DFT results

crystal	symmetry	theory	result
C1 Hf2 N3 Zr2	P$\bar{3}$m1, no. 164	SevenNet-0 (machine-learned potential)	unit-cell volume 97.66 Å³; number of atoms in the cell 8
Al2 As1 B1 P2	I$\bar{4}$m2, no. 119	SCAN	unit-cell volume (12 atoms) 216.0 Å³
Ti5CN4	I4/m	r2SCAN	unit-cell volume 192.0 Å³; number of atoms in the cell 20
ordered SnS$_{0.5}$Te$_{0.5}$	Pmc2$_1$, no. 26	PET-MAD-S 1.6 (machine-learned potential)	unit-cell volume (8 atoms) 239.4 Å³
B2 VMn	-	r2SCAN	unit-cell volume 26.34 Å³; number of atoms in the cell 2; volume per atom 13.17 Å³
intermetallic CaZn$_2$Pd$_3$	P6/mmm, no. 191	PBE	unit-cell volume 109.4 Å³; number of formula units Z 1
molybdenum monocarbide (MoC)	I4$_1$md, no. 109	LDA	unit-cell volume 80.08 Å³; number of formula units Z 4
silver copper vanadium fluoride AgCu$_3$V$_2$F$_{12}$	Cmmm, no. 65	PBE+U	unit-cell volume (36 atoms) 487.4 Å³